DFT results

MACE-MPA-0 (machine-learned potential) run on Au4PtSc5 [P4/mmm] finished: volume of the unit cell (10 atoms) = 193.7 Å³
EAM (force field) run on NiCuAl [F-43m] finished: volume of the unit cell = 187.4 Å³, number of atoms in the cell = 12, volume per atom = 15.61 Å³
r²SCAN run on Ti3Mo2As4 [C2/m] finished: volume of the unit cell = 316.1 Å³, number of atoms in the cell = 18
PET-MAD-S 1.6 (machine-learned potential) run on PbSi3C2Ge2 [Cmm2] finished: volume of the unit cell = 272.1 Å³, number of formula units Z = 2
LDA run on Ag3Au2 [C2/m] finished: volume of the unit cell = 162.5 Å³, number of formula units Z = 2
r2SCAN+rVV10 run on LiNiBi [Pnma] finished: volume of the unit cell = 218.4 Å³, number of formula units Z = 4
PBE+D3(BJ) run on NbZrHfTe6 [P3m1] finished: volume of the unit cell (Z = 1) = 243.3 Å³
r2SCAN+U run on VMgSrF6 [P-31c] finished: volume of the unit cell = 256.3 Å³, number of formula units Z = 2, volume per atom = 14.24 Å³